DFT results

Task: estimate the RPBE result for orthorhombic H₂Sr.
Answer: energy of formation -0.5 eV/atom
In the lab, it shows a formation enthalpy of -180 kJ/mol (orthorhombic).

Q: What does r²SCAN+U give for Ba2FeReO6 [I4/mmm]?
A: The energy of formation is -2.5 eV/atom.

Task: estimate the HSE06 + SOC result for holes in CaGaO(BO3) [Ccc2] (remark: The holes are so heavy that they may hop rather than move in bands, which the calculation assumes).
Answer: Seebeck coefficient at 300 K (doping 1e+18 per cm³) 825 μV/K, Seebeck coefficient at 300 K (doping 1e+19 per cm³) 626 μV/K, Seebeck coefficient at 300 K (doping 1e+20 per cm³) 428 μV/K and Seebeck coefficient at 300 K (doping 1e+21 per cm³) 228 μV/K

Task: estimate the r²SCAN+U result for a random alloy of SrMo0.5Fe0.5O3 [Pm-3m].
Answer: mixing energy -124.6 meV/atom, interaction parameter -2.492 eV per shared site, net spin moment 0.00 μB/atom, density 5.67 g/cm³ and volume above Vegard's law 2.1 %

Q: What does r2SCAN meta-GGA give for Co₄ScTi₃ [No. 123]?
A: The states at the Fermi level is 0.47 per eV per atom.

Q: What does r2SCAN meta-GGA give for GeRh₂Sb [No. 11]?
A: The states at Fermi level with spin-orbit coupling is 0.17 per eV per atom.

Q: What does r2SCAN meta-GGA give for Ag₆BaSr₁₂ [No. 204]?
A: The nearest neighbours (Ag–Ag) is 2.77 Å, the nearest neighbours (Sr–Ag) is 3.19 Å and the nearest neighbours (Ba–Sr) is 4.23 Å.

Task: estimate the r²SCAN with HSE06 band edges result for C₃Mg₂ [No. 12].
Answer: p type limit above valence band 0.30 eV and n type limit below conduction band 0.10 eV

Q: What does r2SCAN meta-GGA give for amorphous Co78Si11Zr11 (remark: a learned potential made the glass)?
A: The density is 8.08 g/cm³.

Task: estimate the HSE06 hybrid DFT result for NaBi2Cl7 [P-1].
Answer: theoretical band gap 4.3 eV

Task: estimate the r²SCAN+rVV10 with HSE06 band edges result for a H interstitial (Hᵢ) in perovskite BaS₃Zr (under the most favorable growth conditions for the defect).
Answer: formation energy with Fermi level at valence band top (charge +1) -0.27 eV, formation energy with Fermi level at valence band top (charge 0) 1.54 eV and formation energy with Fermi level at valence band top (charge -1) 3.88 eV

Q: What does HSE06 hybrid DFT give for Ag₃CaZn₂ [No. 65] (remark: without LO-TO splitting)?
A: The top optical phonon is 200 cm-1.

Task: estimate the r2SCAN meta-GGA result for InS₁₂V₉ [No. 148].
Answer: mean electron mass 6.30 m_e

Q: What does r²SCAN with HSE06 band edges give for a K atom occupying a Ba lattice site (K_Ba) in K2NiF4-type Ba₂O₄Zr?
A: The unpaired electrons (charge +1) is 0.00, the unpaired electrons (charge 0) is 1 and the unpaired electrons (charge -1) is 0.00.

Q: What does r2SCAN meta-GGA give for periclase (MgO) (+1.5% shear deformation between [001] and [110])?
A: The lowest optical phonon at the zone centre (negative if imaginary) is 398.1 cm⁻¹, the mean electronic relative permittivity is 2.998 and the long-wavelength refractive index (mean over directions) is 1.732.
Measurements on unstrained MgO (Fm-3m) find a refractive index of 1.73 (at 589 nm). Measurements on unstrained MgO (rocksalt, Fm-3m) find an electronic permittivity of 2.94.

Q: What does r²SCAN+rVV10 give for AgCl₆NaRe [No. 163]?
A: The energy above hull is 22 meV/atom, the cohesive energy is 3.38 eV/atom, the density is 4.18 g/cm³ and the formation energy with spin-orbit coupling is -1.132 eV/atom.

Q: What does r2SCAN meta-GGA give for Ba2SrSeO6 [Fm-3m]?
A: The shear modulus is 60 GPa and the Young's modulus is 154 GPa.

Q: What does r2SCAN meta-GGA give for BaO₃Pb [No. 74]?
A: The field gradient Vzz (Ba) is -5.16 ×10²¹ V/m², the field gradient's asymmetry (Ba) is 0.64, the quadrupole coupling size (Ba) is 29.4 MHz, the highest NQR line (Ba) is 15.7 MHz, the field gradient Vzz (Pb) is -1.74 ×10²¹ V/m² and the field gradient's asymmetry (Pb) is 0.98.

Task: estimate the r²SCAN+U result for the (100) face of tetragonal Ba₂CoO₇Si₂ (O-terminated, with Ba beneath).
Answer: surface energy 1.1 J/m2

Task: estimate the r2SCAN meta-GGA result for AuBa₂In₅ [No. 63].
Answer: states at the Fermi level per eV per atom of its element (Ba 5d) 0.43, states at the Fermi level per eV per atom of its element (Au 5d) 0.045, states at the Fermi level per eV per atom of its element (In 5s) 0.054 and states at the Fermi level per eV per atom of its element (In 5p) 0.28

Task: estimate the r2SCAN meta-GGA result for Ca₂Ge₇Rh₁₂ [No. 174].
Answer: states at the Fermi level 0.47 per eV per atom

Q: What does r²SCAN+rVV10 shifted to the HSE06 gap give for AlAsBa₂Se₅ [No. 62]?
A: The refractive index at long wavelengths is 2.44, the electronic permittivity is 5.98, the refractive index at 589 nm is 2.62, the birefringence at long wavelengths is 0.063, the birefringence at 589 nm is 0.091 and the Abbe number is 10.

Q: What does r2SCAN meta-GGA give for Ti2Zn3Si [Fmmm]?
A: The energy of formation is -0.4 eV/atom.

Q: What does PBEsol+DMFT at 600 K with a fixed double counting give for Co2MnAl [Fm-3m]?
A: The magnetic ions' share of the states at the poorer edge of the gap by DMFT, taken as 0 if there is no gap or a wide band sets it is 0.00 % and the mean lasting moment of the Mn atoms by DMFT is 3.23 μB.